r²SCAN gives Mo6CuPt (space group Pm-3) a unit-cell volume (Z = 1) of 120.8 Å³ and a volume per atom of 15.11 Å³.
PBEsol predicts that LaCoN$_3$ (space group No. 2) has a unit-cell volume of 149.8 Å³ and a number of atoms in the cell of 10.
PET-OMat-S (machine-learned potential) gives Ta$_2$Ti$_2$CN (space group No. 44) a unit-cell volume (12 atoms) of 162.6 Å³ and a volume per atom of 13.55 Å³.
SevenNet-l3i5 (machine-learned potential) predicts that CaNi$_2$Si$_2$ (space group No. 139) has a unit-cell volume of 153.6 Å³ and a number of atoms in the cell of 10.
r²SCAN+rVV10 gives RaMgCl$_4$ (space group No. 88) a unit-cell volume (24 atoms) of 713.5 Å³ and a volume per atom of 29.73 Å³.
PBE gives Ba$_2$V$_4$Te$_3$O$_{18}$ (space group No. 15) (remark: it relaxed far from the starting structure) a unit-cell volume (108 atoms) of 1767 Å³ and a volume per atom of 16.36 Å³.
r²SCAN gives Sr4As2O (space group I4/mmm) a unit-cell volume (Z = 2) of 384.3 Å³.
rigid-ion Morse (force field) predicts that hexagonal gadolinium oxide has a unit-cell volume of 74.34 Å³ and a number of formula units Z of 1.
r²SCAN gives Cu3Au-type TaIr$_3$ a unit-cell volume (Z = 1) of 59.54 Å³.
LDA predicts that zirconium nickel tin half-Heusler has a unit-cell volume (Z = 4) of 216.7 Å³ and a volume per atom of 18.05 Å³.
EAM (force field) predicts that NiFe (space group No. 166) has a unit-cell volume (hexagonal axes) of 63.69 Å³ and a number of formula units Z of 3.
PET-OMat-S (machine-learned potential) predicts that Y2Ga3 (space group Cmcm) has a unit-cell volume (Z = 4) of 449.3 Å³.
r²SCAN predicts that U$_3$Rh$_3$Sb$_4$ (space group No. 220) has a unit-cell volume of 905.6 Å³ and a number of atoms in the cell of 40.
r²SCAN gives FeCo2AuN (space group P4/mmm, No. 123) a unit-cell volume (5 atoms) of 56.80 Å³.
r²SCAN+rVV10 predicts that lithium bifluoride (space group No. 166) has a unit-cell volume (hexagonal axes) of 97.68 Å³ and a number of atoms in the cell of 12.
r²SCAN predicts that Mg3InN (space group Pm-3m) has a unit-cell volume of 82.60 Å³ and a number of formula units Z of 1.
PBEsol predicts that MgAs2 (space group I4122) has a unit-cell volume (Z = 4) of 284.3 Å³.
r²SCAN gives Hf$_2$TiN$_2$ (space group No. 160) a unit-cell volume (hexagonal axes, Z = 3) of 196.8 Å³.
RPBE predicts that Co$_3$Cu (space group No. 221) has a unit-cell volume (4 atoms) of 46.15 Å³.
r²SCAN predicts that CaLuRh2In2 (space group P21/m) has a unit-cell volume (Z = 2) of 252.2 Å³.
PBEsol predicts that SnSi7C8 (space group P3m1) has a unit-cell volume (16 atoms) of 176.0 Å³.
PET-MAD-S 1.6 (machine-learned potential) gives thortveitite-type In2Ge2O7 (space group C2/m) a unit-cell volume (Z = 2) of 285.3 Å³.
CHGNet 0.3.0 (machine-learned potential) predicts that calcium ferrite-type CaAl$_2$O$_4$ (space group No. 62) has a unit-cell volume of 271.1 Å³ and a number of atoms in the cell of 28.
r²SCAN predicts that Au$_8$Sn$_3$ (space group No. 2) has a unit-cell volume (11 atoms) of 228.0 Å³.